DFT results

Compound; Space group; Theory; Result
PbCd2SeTe2; I4/mmm; r2SCAN; "volume of the conventional unit cell 341.7 Å³; number of atoms in the cell 12"
orthorhombic TaW₃S₆Se₂; Imm2; GFN1-xTB (tight binding); "volume of the conventional unit cell 411.4 Å³; number of formula units Z 2; volume per atom 17.14 Å³"
monoclinic CoRu₅Nb₄; C2/m; PET-OMat-S (machine-learned potential); cell volume V (20 atoms) 307.6 Å³
Au; Fm-3m; PBE; "unit cell volume 72.78 Å³; number of atoms in the cell 4"
Ba3SrSSe3; Pmmm; r2SCAN; "volume of the unit cell 275.0 Å³; number of atoms in the cell 8"
Cu3Au-type InNi₃; -; PBEsol; "volume of the unit cell 49.96 Å³; number of formula units Z 1"
cubic CrGdF₆; Fm3̄m; r2SCAN+U; "unit cell volume 561.0 Å³; number of atoms in the cell 32; volume per atom 17.53 Å³"
monoclinic C₂H₁₂Ga₂N₂; P2₁/c; r2SCAN+D3(BJ); "cell volume 337.9 Å³; number of formula units Z 2; volume per atom 9.386 Å³"
orthorhombic RuTaP; Pnma; PET-OMat-S (machine-learned potential); conventional cell volume (Z = 4) 170.3 Å³
MgZr6In; Fm-3m; r2SCAN; volume of the conventional unit cell (32 atoms) 714.9 Å³
cubic Hf₃GaN₄; Pm3̄m; r2SCAN+rVV10; "volume of the conventional unit cell 91.04 Å³; number of formula units Z 1; volume per atom 11.38 Å³"
ZnTe; -; PET-OMat-S (machine-learned potential); "unit cell volume 236.3 Å³; number of atoms in the cell 8"